r2SCAN+rVV10 with HSE06 band edges gives P4/mmm NbRu(101) on Fm-3m SrS(100) (remark: this method failed a lab check: a barrier's change between two metals on one substrate) an n-type Schottky barrier height of 0.32 eV and a p-type Schottky barrier height of 3.09 eV.
r2SCAN with HSE06 band edges gives CaSi deposited on diamond(111) (remark: this method failed its lab check) an n-type Schottky barrier height of 4.00 eV and a p-type Schottky barrier height of 1.30 eV.
r2SCAN+rVV10 with HSE06 band edges gives Pd(100) on top of CuRhO₂(011̄2) (remark: this method failed a lab check: a barrier's change between two metals on one substrate) an n-type Schottky barrier height of 1.24 eV and a p-type Schottky barrier height of 1.06 eV.
r2SCAN+rVV10 with HSE06 band edges predicts that HfSe₂ monolayer contacted by W(111) (remark: this method failed a lab check: a barrier's change between two contacts, against spectra) has an n-type Schottky barrier height of 0.255 eV and a p-type Schottky barrier height of 0.881 eV.
r2SCAN with HSE06 band edges predicts that ErSi on SiGe(001) (remark: 4f levels left out) has an n-type Schottky barrier height of 0.589 eV and a p-type Schottky barrier height of 0.445 eV.
r2SCAN+rVV10 with HSE06 band edges predicts that Ti₃B₄(001) on top of SiO₂(001) (P4₁2₁2) (remark: this method failed a lab check: a barrier's change between two metals on one substrate) has an n-type Schottky barrier height of 3.00 eV and a p-type Schottky barrier height of 4.55 eV.
r2SCAN+rVV10 with HSE06 band edges gives Cmcm CrB(010) on C2/m Al2O3(100) (remark: this method failed a lab check: a barrier's change between two metals on one substrate) an n-type Schottky barrier height of 1.98 eV and a p-type Schottky barrier height of 4.66 eV.
r2SCAN+rVV10 with HSE06 band edges predicts that Fe(100) on top of Sr₂TiO₄(001) (remark: this method failed a lab check: a barrier's change between two metals on one substrate) has an n-type Schottky barrier height of 0.141 eV and a p-type Schottky barrier height of 3.39 eV.
r2SCAN with HSE06 band edges gives MoNi₄ deposited on AlGaSb₂(110) (remark: this method failed its lab check) an n-type Schottky barrier height of 0.46 eV and a p-type Schottky barrier height of 0.38 eV.
r2SCAN+rVV10 with HSE06 band edges gives Sn(110) on top of cubic HfO₂(111) (remark: this method failed a lab check: a barrier's change between two metals on one substrate) an n-type Schottky barrier height of 1.82 eV and a p-type Schottky barrier height of 3.62 eV.
r2SCAN+rVV10 with HSE06 band edges gives MoB₂(011̄2) on top of MgO(100) (remark: this method failed a lab check: a barrier's change between two metals on one substrate) an n-type Schottky barrier height of 3.20 eV and a p-type Schottky barrier height of 3.49 eV.
r2SCAN+rVV10 with HSE06 band edges predicts that Yb(100) on top of RbLaO₂(101̄4) (remark: this method failed a lab check: a barrier's change between two metals on one substrate) has an n-type Schottky barrier height of 0.05 eV and a p-type Schottky barrier height of 4.70 eV.